K2Mg3S4 [P2/c] by r2SCAN+rVV10 → bulk modulus 28 GPa
La3FeGaS7 [P63] by r²SCAN → mean field temperature 334 K, Curie Weiss temperature -337 K, magnon bandwidth 44 meV
CsSmSiS4 [P212121], Sm on Cs's site, in the growth that favours it most by r2SCAN+rVV10 with HSE06 band edges (remark: further charges may be stable) → formation energy with Fermi level in mid gap 2.25 eV
ordered Mg0.5Zn2.5Au [Immm] by r²SCAN → colour CIELAB (L*) 90, colour CIELAB (a*) 1, colour CIELAB (b*) 2, colour CIELAB (C*) 2
CaCuSi3Y [Fmmm] by r²SCAN → permittivity at 633 nm (ε1) 11, permittivity at 633 nm (ε2) 17
PtTm2 [Pnma] by r²SCAN → interband ε2 (0.5 eV) 74, interband ε2 (0.75 eV) 39, interband ε2 (1 eV) 22, interband ε2 (1.25 eV) 15, interband ε2 (1.5 eV) 13, interband ε2 (2 eV) 18
HgK2Se2 [C2/m] by HSE06 → calculated least direct gap 2.75 eV, calculated band gap with spin-orbit coupling 2.53 eV, calculated least direct gap with spin-orbit coupling 2.66 eV
Ca3Rh4Ge13 [Pm-3n] by r²SCAN → volume 18 Å³/atom
Al2AsGaSb2 [Cm] by N12 → longitudinal speed of sound in a polycrystal 4.780 km/s, transverse speed of sound in a polycrystal 2.753 km/s, elastic Debye temperature 305.7 K
Ag7Ge [Fm-3m] by r²SCAN → mean Bader basin volume (Ag) 17.2 Å³, mean Bader basin volume (Ge) 17.8 Å³
Ag3CuSn4Sr2 [P-4m2] by r²SCAN → energy of formation -0.3 eV/atom
Cl5FeLiTl [C2/c] by r2SCAN+U+rVV10 → distance to the next valence band of its spin 0.01 eV
Ba2InPt4Sn [P-3m1] by r²SCAN → nearest neighbours (Pt–In) 2.71 Å, nearest neighbours (Pt–Sn) 2.72 Å, nearest neighbours (Ba–Pt) 3.25 Å
NaLi2Tl3Br6 [C2/m] by r2SCAN+rVV10 → energy above hull 44 meV/atom, cohesive energy 3.01 eV/atom, density 5.54 g/cm³, formation energy with spin-orbit coupling -1.269 eV/atom
Na2O4Pd3 [Immm] by WC → calculated widest gap near the Fermi level 0.261 eV, calculated gap between filled and empty levels 0.261 eV
ScO [Pmmn] by r²SCAN → unscreened plasma energy of free electrons 2.30 eV, least unscreened plasma energy over polarisations 1.54 eV, lowest plasmon 9.49 eV, interband onset 0.53 eV, plasmonic quality −ε1/ε2 at 633 nm 0.08, sunlight absorbed by an opaque piece 68 %
ordered CdTe0.8Se0.2 [P3m1] by r2SCAN + spin-orbit coupling → valence spin splitting 0.00 meV, conduction spin splitting 0.00 meV, conduction spin splitting coefficient α 0.19 eV Å
MgP2 [C2/m] by r2SCAN+rVV10, for the best-conducting or the mean polarisation (remark: above a zero of ε1 at 2.26 eV that is too damped to count) → energy of the lowest plasmon for the best-conducting or the mean polarisation 17.03 eV
Cmcm NiB(111) on P63mc AlN(10-10) by r2SCAN+rVV10 → shortest distance across 1.41 Å, interface dipole 1.29 eV
Rb3Ce2BiTe6 [C2/m] by HSE06 → calculated least direct gap 2.94 eV
amorphous 27.4SiO2–10.9Ta2O5–3.4Al2O3–58.3TeO2 (mol%) by r²SCAN (remark: a learned potential made the glass) → static dielectric constant 13.227
CaMn(SeO4)2 [I-4m2] by r2SCAN+U → largest spin moment within a sphere 4.44 μB
HfN2SeTh [P21/m] by r²SCAN → electrons per atom (filled shells, Th 6d) 1.8, band centre from the valence band top (filled shells, Th 6d) -2.71 eV, electrons per atom (filled shells, Th 5f) 0.6, band centre from the valence band top (filled shells, Th 5f) -1.61 eV, electrons per atom (filled shells, Hf 5d) 2.1, band centre from the valence band top (filled shells, Hf 5d) -2.85 eV
AgCsNpS3 [Cmcm] by r2SCAN+rVV10 → vibrational free energy (50 K) 28 meV/atom, vibrational free energy (100 K) 22 meV/atom, vibrational free energy (200 K) -1 meV/atom, vibrational free energy (298 K) -35 meV/atom, vibrational free energy (600 K) -182 meV/atom, vibrational free energy (1000 K) -436 meV/atom
F8Hg2InTl [P-1] by r²SCAN → energy above hull 60 meV/atom, cohesive energy 3.06 eV/atom, density 7.38 g/cm³, formation energy with spin-orbit coupling -1.998 eV/atom
F5Tl2 [C2/c] by r²SCAN → colour CIELAB (L*) 22, colour CIELAB (a*) 47, colour CIELAB (b*) 7, colour CIELAB (C*) 47
4H-tin disulfide [P63mc], Sn on the S site (Sn_S), site 2a: 0 0 0.12 by r2SCAN+rVV10 with HSE06 band edges (remark: further charges may be stable) → transition level above valence band (+4/+2) 1.47 eV, transition level below conduction band (+4/+2) 0.68 eV
Ba3InMg [Cmcm] by r²SCAN → permittivity at 633 nm (ε1) -2.8, permittivity at 633 nm (ε2) 12
ordered In0.5Ga0.5N [Pmc21], Fe-on-Ga substitution (Fe_Ga) by r2SCAN with HSE06 band edges → zero phonon line (electron capture at charge +1) 1.04 eV, relaxation energy (electron capture at charge +1) 0.42 eV, mean phonon energy (electron capture at charge +1) 74 meV, emission peak if radiative (electron capture at charge +1) 0.62 eV
AgLiSc2Se4 [I-4] by PBEsol → hole mass (harmonic mean over directions) 1.765 m_e, shear modulus (Hill average) 7.48 GPa, Young's modulus (Hill average) 21.15 GPa, elastic constant C11 46.29 GPa, elastic constant C12 36.24 GPa
dichromium carbide (Cr2C) [Pnnm] by r²SCAN → plasmonic quality −ε1/ε2 at 633 nm 0.11, sunlight absorbed by an opaque piece 43 %, daylight through a 10 nm film 22 %, width of hyperbolic range 0.00 eV, mean interband ε2 from 800 to 2500 nm 37
fct iron platinum, (100)-oriented surface, outermost layer half a plane of Fe, subsurface Pt by r²SCAN → surface energy 2.3 J/m2